Simulation summary

Ag2HgSnTe2Se2 in C2, electrons / r2SCAN + SOC (remark: The undoped crystal's own electrons and holes change the coefficient by 10 μV/K or more up to 10¹⁸ per cm³ at 300 K, up to 10¹⁹ at 600 K and up to 10¹⁹ at 900 K, and the second set's often at heavier doping and lower temperature too. Those values hang on the gap, and on giving electrons and holes the same relaxation time. r2SCAN usually makes a gap too narrow. HSE06 gives these bands a gap of 0.32 eV) / peak thermoelectric power factor per relaxation time at 300 K for a thermopower magnitude of 100 μV/K or more: 0.85 ×10¹⁰ W/(m K² s) / peak thermoelectric power factor per relaxation time at 600 K for a thermopower magnitude of 100 μV/K or more: 12 ×10¹⁰ W/(m K² s)
Cd2 Lu1 O6 Sb1 in C2/m / AM05 / calculated lowest direct bandgap: 1.619 eV
F6 Mo1 Rb2 in P-3m1 / r2SCAN+U / mean Mo spin magnetic moment including the spin polarization it induces: 2 μ_B
Ba2Zn2AsPO in Cm / r²SCAN / average electronic contribution to the dielectric constant: 8.00 / average static dielectric constant: 22.1 / average polar optical phonon energy ħω_po: 32 meV / average phonon energy: 20 meV
Rb1 Rh1 S3 U1 in Cmcm / r²SCAN / Fermi-level DOS including spin-orbit effects: 0.40 per eV per atom
ordered CaMgSe0.5S1.5 in Amm2 / PBEsol / ⟨ε_∞⟩: 5.219 / orientationally averaged refractive index in the long-wavelength limit: 2.284
Ce1 La1 Pd6 in P4/mmm / r²SCAN / largest intraband plasma frequency: 2.88 eV / resistivity scaling figure of merit ρλ for the best axis: 25.9 ×10⁻¹⁶ Ω m²
Ag1 Ga1 O4 Zn2 in I-42m, hydrogen at an interstitial site (H_i), reservoirs: phases into which the host would decompose / r2SCAN with HSE06 band edges / charge-state 0 formation energy (E_F at the VB maximum): 1.39 eV